| Crystal | Space group | Method | Result |
|---|---|---|---|
| GdCo3NiB4 | Pmn21 | r²SCAN | unit-cell volume (18 atoms) 176.0 Å³ |
| Pb₃TiO₆ (lead titanium oxide) | #12 | r²SCAN | volume of the unit cell 270.4 Å³; number of atoms in the cell 20 |
| V₁₆Zn₁₅SbO₄₈ | #1 | r2SCAN+U | conventional cell volume (Z = 1) 853.6 Å³ |
| C₈H₁₈S₂Te | #15 | r2SCAN+rVV10 | cell volume V (Z = 4) 1159 Å³ |
| TaTi3C2 | Pm | r²SCAN | volume of the unit cell (Z = 1) 80.06 Å³; volume per atom 13.34 Å³ |
| HgI3 | C2 | GGA-PBEsol | unit cell volume (Z = 4) 674.6 Å³; volume per atom 42.16 Å³ |
| CoLi₂GeO₄ | #7 | r2SCAN+U | unit cell volume 173.9 Å³; number of formula units Z 2; volume per atom 10.87 Å³ |
| Y₁₇Zr₂₀N₄₀ (yttrium zirconium nitride) | #160 | r²SCAN | unit cell volume (hexagonal axes, Z = 3) 3135 Å³ |